Calculated properties

compound & symmetry & case & theory & remark & result \\
\hline
4H-AlN & - & Al_N, site 2a at 0 0 0.31, in the growth that favours it most & r2SCAN with HSE06 band edges & further charges may be stable & formation energy with Fermi level at valence band top (charge +2) 1.89 eV; formation energy with Fermi level at valence band top (charge +1) 5.23 eV; formation energy with Fermi level at valence band top (charge 0) 9.03 eV; formation energy with Fermi level at valence band top (charge -1) 13.00 eV; formation energy with Fermi level at valence band top (charge -2) 17.81 eV \\
CuAg₂AsO₄ & P1 & Va_Ag, site 1a at 0.17 0.75 0.53, in the growth that favours it most & r2SCAN with HSE06 band edges & further charges may be stable & formation energy with Fermi level at valence band top (charge -1) 1.23 eV \\
post-aragonite BaCO₃ & - & Na_Ba, in the growth that favours it most & r2SCAN with HSE06 band edges & further charges may be stable & formation energy with Fermi level at valence band top (charge -1) 2.35 eV \\
beta-Tl₂TeO₃ & - & Tl_Te, in the growth that favours it most & r2SCAN+rVV10 with HSE06 band edges & further charges may be stable & formation energy with Fermi level at valence band top (charge -1) 3.85 eV; formation energy with Fermi level at valence band top (charge -3) 7.20 eV \\
ordered GeSe₀.₈₇₅S₀.₁₂₅ & P1̄ & S_Ge, site 2i at 0.35 0.46 0.12, in the growth that favours it most & r2SCAN+rVV10 with HSE06 band edges & further charges may be stable & formation energy with Fermi level at valence band top (charge +2) 2.42 eV; formation energy with Fermi level at valence band top (charge +1) 2.23 eV; formation energy with Fermi level at valence band top (charge 0) 2.09 eV; formation energy with Fermi level at valence band top (charge -2) 3.42 eV \\
zircon-type ScAsO4 & I41/amd & Sc on As's site, in the growth that favours it most & r2SCAN with HSE06 band edges & - & formation energy with Fermi level at valence band top (charge +2) 1.79 eV; formation energy with Fermi level at valence band top (charge +1) 3.37 eV; formation energy with Fermi level at valence band top (charge -2) 9.49 eV \\
GaAl2P3 & Cc & interstitial H, in the growth that favours it most & r2SCAN with HSE06 band edges & - & formation energy with Fermi level at valence band top (charge +1) 0.94 eV; formation energy with Fermi level at valence band top (charge 0) 2.97 eV; formation energy with Fermi level at valence band top (charge -1) 3.51 eV \\
BiSb₇Te₁₂ & C2/m & Va_Te, site 8j at 0.03 0.38 0.35, in the growth that favours it most & r2SCAN+rVV10 with HSE06 band edges & further charges may be stable & formation energy with Fermi level at valence band top (charge +2) 1.02 eV; formation energy with Fermi level at valence band top (charge +1) 1.32 eV; formation energy with Fermi level at valence band top (charge 0) 1.36 eV \\
Zr₃SiO₈ & I4̄2m & Al_Zr, site 4d at 0 0.5 0.25, in the growth that favours it most & r2SCAN with HSE06 band edges & - & formation energy with Fermi level at valence band top (charge +1) 1.77 eV; formation energy with Fermi level at valence band top (charge 0) 2.14 eV; formation energy with Fermi level at valence band top (charge -1) 3.03 eV \\
La₄Al₂O₉ (lanthanum aluminum oxide) & P2₁/c & Oᵢ, in the growth that favours it most & r2SCAN with HSE06 band edges & further charges may be stable & formation energy with Fermi level at valence band top (charge 0) 1.57 eV; formation energy with Fermi level at valence band top (charge -1) 4.20 eV; formation energy with Fermi level at valence band top (charge -2) 6.61 eV \\
Bi₂Se₃O₉ & P2₁/c & N_O, site 4e at 0.49 0.03 0.3, in the growth that favours it most & r2SCAN with HSE06 band edges & - & formation energy with Fermi level at valence band top (charge +1) 3.27 eV; formation energy with Fermi level at valence band top (charge 0) 4.00 eV; formation energy with Fermi level at valence band top (charge -1) 5.54 eV \\